Co1 Fe2 Ni1 (P4/mmm, No. 123), biaxial ε_∥ = -3%, (110) plane / GGA-PBEsol / strain normal to the (110) plane: 2.162 %